DFT results

## Cs2Bi2USe6 in C2/m, #12
r2SCAN+rVV10 results
computed least direct gap: 1.05 eV
computed band gap with spin-orbit coupling: 0.64 eV

## RbTl2HCl4 in Fmm2, #42
HSE06 results
computed least direct gap: 3.52 eV
computed band gap with spin-orbit coupling: 3.25 eV
computed least direct gap with spin-orbit coupling: 3.25 eV

## Mn3CrO8 in R-3m, #166
HSE06 results
computed least direct gap: 2.32 eV

## La11ScIn8Ga12O48 in C2, #5
r2SCANh results
computed least direct gap: 4.36 eV
density: 6.35 g/cm³
energy above competing phases: 13 meV/atom

## Mn2Ga4O9 in C2/c, #15
HSE06 results
computed least direct gap: 2.86 eV

## Na5WO4N in Cmc21
HSE06 results
computed least direct gap: 4.76 eV
computed band gap with spin-orbit coupling: 4.65 eV
computed least direct gap with spin-orbit coupling: 4.77 eV

## La3AsTe6 in Cmc2_1, #36
HSE06 results
computed least direct gap: 1.17 eV
computed band gap with spin-orbit coupling: 0.98 eV
computed least direct gap with spin-orbit coupling: 1.11 eV

## Ca3Cr2O7 in Cmc2_1, #36
HSE06 results
computed least direct gap: 2.46 eV

## Cd5Zn(OH)S5Cl in P2_1/m, #11
HSE06+D3 results
computed least direct gap: 2.42 eV
computed band gap with spin-orbit coupling: 2.41 eV
density: 4.67 g/cm³
energy above competing phases: 40 meV/atom

## KLi2SbI6 in R-3, #148
HSE06 results
computed least direct gap: 3.37 eV
computed band gap with spin-orbit coupling: 2.98 eV
computed least direct gap with spin-orbit coupling: 3.04 eV

## HgCd2O3 in R-3m, #166
GW (G₀W₀@r2SCAN) results
computed least direct gap: 1.45 eV
quasiparticle weight at valence top: 0.72
quasiparticle weight at conduction bottom: 0.80
computed band gap with spin-orbit coupling: 1.32 eV
computed least direct gap with spin-orbit coupling: 1.47 eV

## Na2OsO4 in P-62m, #189
HSE06 results
computed least direct gap: 1.92 eV
computed band gap with spin-orbit coupling: 1.80 eV
computed least direct gap with spin-orbit coupling: 1.87 eV

## Rb2MnI5 in I4mm, #107
HSE06 results
computed least direct gap: 0.44 eV

## Ag2CuO4 in Pc
r2SCAN+U results
computed least direct gap: 0.54 eV

## Ga2SbS4 in P4/nnc, #126
HSE06 results
computed least direct gap: 3.16 eV
computed band gap with spin-orbit coupling: 2.80 eV
computed least direct gap with spin-orbit coupling: 3.05 eV

## BaZnF4 in Cmc2_1, #36
BEEF-vdW results
computed least direct gap: 4.88 eV

## BaV4O8 in C2/m, #12
HSE06 results
computed least direct gap: 1.69 eV

## Y3CuGeS7 in P6_3, #173
HSE06 results
computed least direct gap: 2.86 eV
computed band gap with spin-orbit coupling: 2.84 eV
measured: band gap = 2.12 eV (hexagonal, approximate value), band gap = 2.12 eV (hexagonal, approximate)

## TmAgSe2 in P2_12_12_1, #19
HSE06 results
remark: 4f levels left out
computed least direct gap: 2.05 eV

## SrBi2Se4 in R-3m, #166
HSE06 results
computed least direct gap: 1.10 eV

## Cs3La3ZrSe8 in R-3m
r2SCAN+rVV10 results
computed least direct gap: 1.99 eV

## Rb2AgU2S6 in C2/m, #12
HSE06 results
computed least direct gap: 0.53 eV

## C4O8N8Cl4 in P2_1/c, #14
HSE06 results
computed least direct gap: 2.62 eV
computed band gap with spin-orbit coupling: 2.60 eV

## KY(TeO3)2 in Pnma, #62, r2SCAN-optimized structure
DD-r2SCANH with spin-orbit coupling results
computed least direct gap: 5.54 eV

## Ca3Mg3In3Si3SbAs2 in P31m, #157
r2SCANh results
computed least direct gap: 1.20 eV
density: 4.02 g/cm³
energy above competing phases: 87 meV/atom

## LuSeAt in Pmmn, #59
HSE06 results
computed least direct gap: 2.70 eV
computed band gap with spin-orbit coupling: 2.06 eV
computed least direct gap with spin-orbit coupling: 2.06 eV

## chernovite (YAsO4)
HSE06 results
computed least direct gap: 6.11 eV

## LiAg5Br2Cl4 in Amm2
HSE06 results
computed least direct gap: 2.53 eV
computed band gap with spin-orbit coupling: 2.50 eV

## Y3BiO6 in Cmc21
HSE06 results
computed least direct gap: 2.73 eV
computed band gap with spin-orbit coupling: 2.36 eV
computed least direct gap with spin-orbit coupling: 2.36 eV

## GdPS4 in I4_1/acd, #142
HSE06 results
computed least direct gap: 3.30 eV

## MgZnTe2 in I-42d, #122
HSE06 results
computed least direct gap: 2.79 eV

## Fr6H5Br in C2/m, #12
r2SCAN+rVV10 results
computed least direct gap: 2.84 eV
computed band gap with spin-orbit coupling: 2.81 eV
computed least direct gap with spin-orbit coupling: 2.81 eV